First-principles data

HSE06 predicts that AcLa2Na3Te6 [C2/m, No. 12] (remark: doubtful: it includes the strain energy of another functional's geometry) has an energy of mixing from NaAcTe2 and NaLaTe2 in the R-3m structure of 1.772 meV/atom.